Formula & Symmetry & Theory & Result \\
\hline
LiGaTeCl$_2$ & Pmn2$_1$, no. 31 & r2SCAN & mean energy of the longitudinal polar phonons 24 meV \\
NaHg$_2$ScO$_4$ & C2/m, no. 12 & r2SCAN & mean energy of the longitudinal polar phonons 60 meV; electronic permittivity behind the polarons 4.58; static permittivity behind the polarons 10.1 \\